Computed values

When GaSc₃N₃As (P3m1) is calculated with SevenNet-l3i5 (machine-learned potential) (remark: doubtful: it relaxed to a cell whose proportions differ from the given one's by over 8%), the cell volume (8 atoms) is 130.5 Å³ and the volume per atom is 16.31 Å³.
When PtInGe (Cmce) is calculated with r²SCAN, the cell volume (24 atoms) is 456.5 Å³.